Calculated properties

crystal; symmetry; system; method; remark; result
orthorhombic Ca1 Ir1 Pt1 Sn4 Sr1; Amm2; under biaxial strain of +0.5% in the (001) plane; GGA-PBEsol; -; volume per atom 23.1 Å³/atom
tetragonal Ir6 Sc1 V1; P4/mmm; sheared by +1.5% between the [100] and [001] axes; SCAN+rVV10; -; electronic density of states near the Fermi level (within about 0.2 eV) 0.705 states/eV per atom
Ag4MnGe2S7; Cc; -; r²SCAN; -; "electron effective mass at 5° from [101] 0.22 mₑ; effective electron mass at 24° to the c direction 0.28 mₑ; b-axis electron effective mass 0.30 mₑ"
YbIr2; Fd-3m; neutral Ir-on-Yb antisite, 24-atom cell, Ir-rich; GGA-PBEsol; -; E_form 2.31 eV
monoclinic Ga4 O8 Si1; C2/m; at T = 300 K; r²SCAN; -; "force from third-order IFCs as % of that from second-order IFCs at classical thermal displacements 13; four-phonon scattering as a percentage of all scattering of heat-carrying phonons 6; percentage contribution of tunneling to thermal conductivity 4"
ε-Cu3Sn; Cmcm; -; r²SCAN; -; "C44 56.0 GPa; C55 59.5 GPa; C66 35.3 GPa"
BeIn2S4; I-42m; -; r²SCAN; -; "one-dimensional rms displacement of Be atoms at 0 K 0.070 Å; one-dimensional rms displacement of In atoms at 0 K 0.041 Å; one-dimensional rms displacement of S atoms at 0 K 0.053 Å"
tetragonal As1 Nb1; I4₁md; -; rev-vdW-DF2; -; "Hill-averaged shear modulus GH 87.48 GPa; modulus of elasticity (Hill average) 222.2 GPa; C11 265.6 GPa; C12 137.4 GPa; C13 110.5 GPa; C33 215.8 GPa"
rhombohedral Sc1 W1; R-3m; -; r²SCAN; -; "density 9.80 g/cm^3; energy relative to the most stable decomposition products 195 meV per atom; atomization energy per atom 5.80 eV/atom; density of states at the Fermi level 1.21 per eV per atom"
cubic ordered InSb₀.₂₅As₀.₇₅; P-43m; -; G0W0 from HSE06 with spin-orbit coupling; -; "E_inv (G0W0, negative for inverted bands) 0.07 eV; classification margin from one-shot GW 0.07 eV"
AlBN2; R3m; at 1.5 GPa; GGA-PBEsol; doubtful; lattice thermal conductivity in the c direction at room temperature 42.75 W m-1 K-1
tetragonal ordered Hf₀.₅Ti₁.₅As; I4mm; -; r²SCAN; -; "ωp 3.59 eV; rms band velocity at the Fermi level 4.12 ×10⁵ m/s; ρλ 16.2 ×10⁻¹⁶ Ω m²; minimum plasma frequency 2.09 eV; ωp,max 4.15 eV; product of resistivity and electron mean free path along the most favourable axis 12.4 ×10⁻¹⁶ Ω m²"